Calculated properties

* SrSe2 (space group I4/mcm, no. 140): r2SCAN+rVV10 average Bader volume of Sr 19.0 Å³, average Bader volume of Se 31.5 Å³
* SnAs2Po4 (space group R-3m, no. 166): r2SCAN+rVV10 average Bader volume of As 23.8 Å³, average Bader volume of Sn 26.7 Å³, average Bader volume of Po 35.6 Å³
* Ga (space group P-1, no. 2): DFT (r2SCAN) average Bader volume of Ga 18.2 Å³
* Hf6RhAl2 (space group P-62m, no. 189): DFT (r2SCAN) average Bader volume of Hf 18.2 Å³, average Bader volume of Rh 24.4 Å³, average Bader volume of Al 22.9 Å³
* ZrZn4 (space group Imma, no. 74): DFT (r2SCAN) average Bader volume of Zr 15.1 Å³, average Bader volume of Zn 16.1 Å³
* In3CrF6 (space group R-3): r2SCAN+U average Bader volume of In 24.7 Å³, average Bader volume of Cr 7.5 Å³, average Bader volume of F 13.8 Å³
* C16H13NO2 (space group P-1, no. 2): r2SCAN+rVV10 average Bader volume of C 9.9 Å³, average Bader volume of H 6.3 Å³, average Bader volume of O 16.6 Å³, average Bader volume of N 10.1 Å³
* InAs (space group P4_2/mnm, no. 136): r2SCAN+rVV10 average Bader volume of In 24.4 Å³, average Bader volume of As 34.9 Å³
* La6RuIr2Pt (space group R3, no. 146): DFT (r2SCAN) average Bader volume of La 27.5 Å³, average Bader volume of Ru 32.2 Å³, average Bader volume of Ir 34.4 Å³, average Bader volume of Pt 34.5 Å³
* (NH4)2SrFe(CN)6 (space group P2_1/c, no. 14): r2SCAN+rVV10 average Bader volume of Sr 18.1 Å³, average Bader volume of Fe 7.8 Å³, average Bader volume of C 10.8 Å³, average Bader volume of N 21.6 Å³, average Bader volume of H 2.9 Å³